According to r²SCAN+rVV10, PtS2 (R-3m, #166) has a cohesive energy with spin-orbit coupling of 4.34 eV/atom. In the lab, PtS2 (P-3m1) shows a cohesive energy of 4.25 eV per atom (heats of formation).

According to DFT (r2SCAN), NaTaF6 (Fm-3m) has a cohesive energy with spin-orbit coupling of 5.20 eV/atom.

At the DFT (r2SCAN) level, IrTaO4 (I41md, #109) shows a cohesive energy with spin-orbit coupling of 6.28 eV/atom.

At the DFT (r2SCAN) level, Ta2Pt3S8 (Pbam, #55) shows a cohesive energy with spin-orbit coupling of 5.01 eV/atom.